- hexagonal RuMg2LiH7 in P63/mmc, No. 194, Ru_i: HSE06 (4+/2+) level relative to the valence band maximum 1.86 eV, (4+/2+) level's depth below the conduction band minimum 2.68 eV, (2+/+) level relative to the valence band maximum 2.72 eV, (2+/+) level's depth below the conduction band minimum 1.82 eV, (+/0) level relative to the valence band maximum 3.34 eV, (+/0) level's depth below the conduction band minimum 1.20 eV